Simulation summary

[rSCAN] rock-salt PbTe [Fm-3m]: cell volume V (Z = 4) = 278.8 Å³
[PET-MAD-S 1.6 (machine-learned potential)] Ag2PbSiO4 [I-4]: unit cell volume (16 atoms) = 230.8 Å³, volume per atom = 14.42 Å³